DFT results

At the r2SCAN+U level, CrNb₂O₉Sr₃ (#164) shows a volume of the conventional unit cell of 188.6 Å³ and a number of formula units Z of 1.